First-principles data

- ordered Hf0.75Zr0.25S2 (C2/m): PET-OMat-S+D3(BJ) (machine-learned potential) volume of the unit cell (24 atoms) 530.4 Å³